Simulation summary

Pt4FeY2Si3 in No. 115 | r²SCAN | elastic tensor component C11 243 GPa | elastic tensor component C12 95.3 GPa | elastic tensor component C13 143 GPa | elastic tensor component C33 247 GPa | elastic tensor component C44 66.8 GPa | elastic tensor component C66 12.1 GPa
AuPd4Se in No. 15 | r²SCAN | reflectance at 450 nm 55 % | reflectance at 550 nm 59 % | reflectance at 633 nm 61 % | reflectance at 650 nm 61 %
SnVTiC in No. 164 | r²SCAN | K0 150 GPa
SnGa2Ba in No. 62 | r²SCAN | C_abs/V of a small sphere in water (400–700 nm) 13 μm²/μm³ | C_abs/V of a small sphere in water (700–1350 nm) 4.2 μm²/μm³
Cu3SeS2 in No. 36, start: r²SCAN | G0W0 from r2SCAN | G0W0 quasiparticle lifetime of holes 2 eV below the Fermi level 2.2 fs | inelastic mean free path (IMFP) of 2 eV holes from G₀W₀ 0.4 nm | G0W0 electron inelastic mean free path at 5 eV 3.6 nm
C15H15BF4N2 in P21 | r2SCAN+rVV10 | valence-band separation Ev1 − Ev2 0.00 eV
Hf4SnS10 in C2/m | LDA (remark: doubtful: it includes the strain energy of another functional's geometry) | formation enthalpy -1.5 eV/atom
PbBaSi2O6 in No. 63, holes | HSE06 + spin-orbit coupling | maximum PF/τ at room temperature 14 ×10¹⁰ W/(m K² s) | maximum PF/τ at 600 K 26 ×10¹⁰ W/(m K² s) | maximum PF/τ at 900 K 33 ×10¹⁰ W/(m K² s)